Computed values

compound; space group; system; method; remark; calculated bandgap [eV]; expt.
PtSi3P2; P1; -; HSE06; -; 1.02; -
BeCd3S4; I-42m, No. 121; -; HSE06; -; 2.70; -
Al10MgO16; R3m, No. 160; -; HSE06; -; 6.57; -
AlNiS2; I-42d, No. 122; -; HSE06; doubtful; 0.38; -
MoNbTi2S8; Pmm2, No. 25; uniaxial strain ∥ [100]: +2%, transverse dimensions constant; GFN1-xTB (tight binding); doubtful: it relaxed to a cell whose proportions differ from the given one's by over 8%; 0.00; -
MgBa2P2(100) slab; Cmc21, No. 36; 8.9 Å slab; HISS; -; 1.35; -
IrNi; P-6m2, No. 187; -; r²SCAN; -; 0.00; -
VMoTa2C4; Pmm2, No. 25; -; PBEsol; -; 0.00; -
dipotassium trithionate; Pnma, No. 62; -; HSE06; -; 5.07; -
MnLiK2H6; P-3m1, No. 164; -; GW (G0W0@r2SCAN); -; 2.50; -
AuCsBr2I; I4/mmm, No. 139; -; B1WC; -; 1.42; -
CsCo(SeO4)2; P-1; -; HSE06; -; 2.82; -
Hg4SSeTe2; Fmm2, No. 42; -; WC; -; 0.00; -
SiGe; Imm2, No. 44; 1 GPa; SCAN; -; 0.22; Si0.5Ge0.5 (alloy, amorphous): optical gap = 1.45 eV (film, hydrogenated a-Si,Ge:H, about 50 at.% Ge, glow discharge, Tauc plot)
lithium rubidium molybdate; P63, No. 173; -; evGW@r2SCAN; -; 7.67; -
Ga2Ca3Si3O12 garnet; -; -; HSE06; -; 6.51; -
Mn2NiHgO6; R-3, No. 148; -; r2SCAN+U; -; 1.90; -
Al3Zn5La2; P-4m2, No. 115; 3 GPa; r2SCAN+SOC; -; 0.00; -
Ru4ZrTi3; C2/m, No. 12; -; HSEsol; -; 0.00; -
BaEuO2H2Cl2; P3m1, No. 156; -; HSE06; -; 2.53; -
Pb8HgZnSe8Te2; Amm2, No. 38; -; HSE06; -; 0.16; -
IrRuBaGe2; F222, No. 22; -; HSE06; -; 0.00; -
half-Heusler PtTiGe; -; -; HSE06; -; 1.63; -
TiNp3K2O12; R-3m, No. 166; -; HSE06; -; 3.37; -